tetragonal In2GeSe in I-42d by r2SCAN+rVV10 (remark: may be too low, without LO-TO splitting) => high-frequency edge of the phonon DOS 247 cm-1
wurtzite InSb in P63mc, for T = 300 K by r2SCAN+rVV10 => κ_lat (a axis) 12 W/m·K, κ_ph ∥ b 12 W/m·K, phonon thermal conductivity parallel to c 11 W/m·K [experimental value: InSb (F-43m): thermal conductivity 18 W/(m K) (1e+17 carriers per cm³, 273 K, n-type), thermal conductivity 0.18 W/(cm K) (300 K)]
Zn(NH3)CO3 in Pna21 by r2SCAN+rVV10 => Zn-site V_zz 4.22 ×10²¹ V/m², Zn quadrupolar asymmetry parameter η_Q 0.84, magnitude of the Zn quadrupole coupling constant 12.4 MHz, highest Zn NQR frequency 3.38 MHz, C-site V_zz 2.92 ×10²¹ V/m², C quadrupolar asymmetry parameter η_Q 0.11
monoclinic Mg7(PO4)2(OH)8 in P21/c by r²SCAN => calculated energy band gap 5.81 eV